Pt<sub>2</sub>SbTe<sub>2</sub> (P6<sub>3</sub>/mmc)
functional: r2SCAN+rVV10
wavelength of the reflectance dip: 610 nm
R at the reflectance dip: 51 %

Cu3Au-type MnNi<sub>3</sub>
functional: PBEsol
spin-resolved plasma frequency (majority channel): 4.4 eV
majority-spin electronic density of states N_↑(E<sub>F</sub>): 0.51 per eV per atom
λ (majority spin): 0.14
transport e-ph coupling strength of majority-spin electrons: 0.14
spin-resolved plasma frequency (minority channel): 2.8 eV
minority-spin density of states at the Fermi level: 0.45 per eV per atom

La<sub>3</sub>Co<sub>2</sub>(CN)<sub>2</sub>N (I4/mmm)
functional: r2SCAN
11 component of the elastic stiffness tensor in Voigt notation: 274 GPa
12 component of the elastic stiffness tensor in Voigt notation: 163 GPa
13 component of the elastic stiffness tensor in Voigt notation: 92.1 GPa
33 component of the elastic stiffness tensor in Voigt notation: 285 GPa
44 component of the elastic stiffness tensor in Voigt notation: 75.4 GPa
66 component of the elastic stiffness tensor in Voigt notation: 139 GPa

CsTlCeCl6 (P-31c)
functional: r2SCAN+rVV10
distance to the convex hull: 73 meV/atom
energy of cohesion: 3.78 eV atom⁻¹
crystallographic density D<sub>x</sub>: 3.41 g/cm3
formation energy per atom including spin-orbit coupling: -2.057 eV atom⁻¹

Sr2SnSe4 (P21/c)
functional: HSE06
calculated band gap: 1.95 eV

stannite Ag<sub>2</sub>CdSnSe<sub>4</sub>, (110) plane strained biaxially by +4.5%
functional: r2SCAN
perpendicular strain ε<sub>⊥</sub> along the (110) normal: -4.128 %

Zr<sub>3</sub>Tc<sub>2</sub>Pd (P4/mmm)
functional: r2SCAN
bulk modulus B: 168 GPa

AlAm<sub>3</sub>O<sub>5</sub> (I4/mcm)
functional: r2SCAN
ρλ along the worst axis: 144 ×10⁻¹⁶ Ω m²
current spin polarisation P: 100 %

rhombohedral LaAlO<sub>3</sub>(01-12) on K<sub>2</sub>S<sub>3</sub>(010)
functional: r2SCAN+rVV10
minimum interfacial distance: 2.59 Å

Tl<sub>5</sub>TaS<sub>4</sub>Cl<sub>2</sub> (Amm2)
functional: r2SCAN+rVV10 shifted to the HSE06 gap
calculated absorption onset relative to the band gap: 0.41 eV
direct absorption onset at α = 10 μm⁻¹: 3.25 eV
α at 589 nm (direct transitions only): 0.00 per μm
ideal solar conversion efficiency of a 0.5 micron thick PV cell without phonon-assisted absorption: 7.0 %

SbAsO<sub>4</sub> (P2<sub>1</sub>/m)
functional: r2SCAN and r2SCAN+rVV10
highest polar LO phonon frequency: 944 cm^-1

Cd<sub>4</sub>ZnS<sub>4</sub>Se (R3m)
functional: PBEsol
C<sub>13</sub>: 43.50 GPa
C<sub>33</sub>: 102.2 GPa
C<sub>44</sub>: 16.39 GPa
isotropic Poisson ratio (VRH): 0.360
polycrystalline P-wave velocity: 4.203 km s⁻¹
S-wave velocity of the polycrystalline material: 1.967 km s⁻¹